| compound | space group | functional | result |
|---|---|---|---|
| Ba6NiAu2 | No. 58 | r2SCAN | plasma frequency 1.70 eV; rms Fermi velocity 2.85 ×10⁵ m/s; resistivity times mean free path 52.2 ×10⁻¹⁶ Ω m²; lowest plasma frequency 1.59 eV; highest plasma frequency 1.83 eV; resistivity times mean free path along best axis 46.0 ×10⁻¹⁶ Ω m² |
| CaMg6Al | No. 38 | r2SCAN | plasma frequency 5.15 eV; rms Fermi velocity 7.33 ×10⁵ m/s; resistivity times mean free path 14.3 ×10⁻¹⁶ Ω m²; lowest plasma frequency 4.97 eV; highest plasma frequency 5.35 eV; resistivity times mean free path along best axis 13.1 ×10⁻¹⁶ Ω m² |
| Ca2NiAu | No. 38 | r2SCAN | plasma frequency 3.94 eV; rms Fermi velocity 6.05 ×10⁵ m/s; resistivity times mean free path 19.9 ×10⁻¹⁶ Ω m²; lowest plasma frequency 2.89 eV; highest plasma frequency 5.02 eV; resistivity times mean free path along best axis 12.5 ×10⁻¹⁶ Ω m² |
| Y3CrC3 | No. 63 | r2SCAN | plasma frequency 2.01 eV; rms Fermi velocity 2.80 ×10⁵ m/s; resistivity times mean free path 36.4 ×10⁻¹⁶ Ω m²; lowest plasma frequency 1.49 eV; highest plasma frequency 2.76 eV; resistivity times mean free path along best axis 20.8 ×10⁻¹⁶ Ω m² |
| Sc8RhPt2 | No. 12 | r2SCAN | plasma frequency 1.81 eV; rms Fermi velocity 1.75 ×10⁵ m/s; resistivity times mean free path 29.1 ×10⁻¹⁶ Ω m²; lowest plasma frequency 1.53 eV; highest plasma frequency 1.97 eV; resistivity times mean free path along best axis 26.2 ×10⁻¹⁶ Ω m² |
| Sc2AgIn | No. 225 | r2SCAN | plasma frequency 3.08 eV; rms Fermi velocity 3.59 ×10⁵ m/s; resistivity times mean free path 19.3 ×10⁻¹⁶ Ω m² |
| Sc3Ag4Al4 | No. 71 | r2SCAN | plasma frequency 3.99 eV; rms Fermi velocity 4.63 ×10⁵ m/s; resistivity times mean free path 16.0 ×10⁻¹⁶ Ω m²; lowest plasma frequency 2.44 eV; highest plasma frequency 5.41 eV; resistivity times mean free path along best axis 9.84 ×10⁻¹⁶ Ω m² |
| RbAu2Pb2 | C2/m | r2SCAN | plasma frequency 3.63 eV; rms Fermi velocity 6.92 ×10⁵ m/s; resistivity times mean free path 27.7 ×10⁻¹⁶ Ω m²; lowest plasma frequency 2.00 eV; highest plasma frequency 4.32 eV; resistivity times mean free path along best axis 19.9 ×10⁻¹⁶ Ω m² |
| NaHg5 | Cmmm | r2SCAN | plasma frequency 6.01 eV; rms Fermi velocity 10.3 ×10⁵ m/s; resistivity times mean free path 14.6 ×10⁻¹⁶ Ω m²; lowest plasma frequency 5.83 eV; highest plasma frequency 6.17 eV; resistivity times mean free path along best axis 14.3 ×10⁻¹⁶ Ω m² |
| ScAu8Ga2 | No. 12 | r2SCAN | plasma frequency 3.99 eV; rms Fermi velocity 7.62 ×10⁵ m/s; resistivity times mean free path 25.4 ×10⁻¹⁶ Ω m²; lowest plasma frequency 3.26 eV; highest plasma frequency 4.60 eV; resistivity times mean free path along best axis 19.9 ×10⁻¹⁶ Ω m² |
| Nb6SnTe | No. 200 | r2SCAN | plasma frequency 2.29 eV; rms Fermi velocity 3.40 ×10⁵ m/s; resistivity times mean free path 33.5 ×10⁻¹⁶ Ω m² |
| WMoTeSe2S | No. 156 | r²SCAN+rVV10 | plasma frequency 0.45 eV; rms Fermi velocity 1.74 ×10⁵ m/s; resistivity times mean free path 465 ×10⁻¹⁶ Ω m²; lowest plasma frequency 0.00 eV; highest plasma frequency 0.55 eV; resistivity times mean free path along best axis 310 ×10⁻¹⁶ Ω m² |
| Mg3Ag12Ga | No. 123 | r2SCAN | plasma frequency 7.56 eV; rms Fermi velocity 11.6 ×10⁵ m/s; resistivity times mean free path 10.4 ×10⁻¹⁶ Ω m²; lowest plasma frequency 7.30 eV; highest plasma frequency 7.68 eV; resistivity times mean free path along best axis 10.0 ×10⁻¹⁶ Ω m² |
| Li8HgAl2 | No. 166 | r2SCAN | plasma frequency 5.55 eV; rms Fermi velocity 7.44 ×10⁵ m/s; resistivity times mean free path 12.4 ×10⁻¹⁶ Ω m²; lowest plasma frequency 5.27 eV; highest plasma frequency 5.68 eV; resistivity times mean free path along best axis 11.9 ×10⁻¹⁶ Ω m² |
| YCoAl4 | No. 51 | r2SCAN | plasma frequency 2.14 eV; rms Fermi velocity 3.05 ×10⁵ m/s; resistivity times mean free path 39.7 ×10⁻¹⁶ Ω m²; lowest plasma frequency 2.08 eV; highest plasma frequency 2.18 eV; resistivity times mean free path along best axis 36.5 ×10⁻¹⁶ Ω m² |
| Rh3IrGe4 | No. 6 | r2SCAN | plasma frequency 4.24 eV; rms Fermi velocity 4.83 ×10⁵ m/s; resistivity times mean free path 13.8 ×10⁻¹⁶ Ω m²; lowest plasma frequency 2.57 eV; highest plasma frequency 5.96 eV; resistivity times mean free path along best axis 7.53 ×10⁻¹⁶ Ω m² |